HSE06 run on tetragonal Sr2MgOsO6 (I4/m) finished: unit cell volume = 244.0 Å³, number of formula units Z = 2, volume per atom = 12.20 Å³
r²SCAN run on tetragonal FeC4N6 (P42/mnm) finished: unit cell volume (22 atoms) = 298.2 Å³
r²SCAN run on monoclinic Sr8Mg2Ga (C2/m) finished: unit cell volume = 961.0 Å³, number of formula units Z = 2
r²SCAN run on La3YbO4Se3 (Amm2) finished: unit cell volume = 446.2 Å³, number of atoms in the cell = 22, volume per atom = 20.28 Å³
r²SCAN+rVV10 run on rhombohedral PbSiC2 (R3m) finished: unit cell volume (hexagonal axes, 24 atoms) = 354.8 Å³
PBEsol run on monoclinic InGa3Al2N6 (Cm) finished: unit cell volume (24 atoms) = 280.1 Å³
PBEsol run on orthorhombic MnPb4 (Fmmm) (remark: not the ground state) finished: unit cell volume (20 atoms) = 559.7 Å³
r²SCAN run on hexagonal BaNbO3 (P63/mmc) finished: unit cell volume = 291.2 Å³, number of atoms in the cell = 20
MACE-MPA-0+D3(BJ) (machine-learned potential) run on tetragonal AgZnAsO4 (I-4) finished: unit cell volume (14 atoms) = 210.2 Å³
MACE-MPA-0 (machine-learned potential) run on Sc4Ir7Co (C2/m) finished: unit cell volume (24 atoms) = 393.9 Å³
r²SCAN run on rhombohedral BaMgC2N4 (R-3m) finished: unit cell volume (hexagonal axes, Z = 3) = 364.2 Å³
PET-OMAD-S (machine-learned potential) run on YGaN2 (P-4m2) finished: unit cell volume = 57.72 Å³, number of atoms in the cell = 4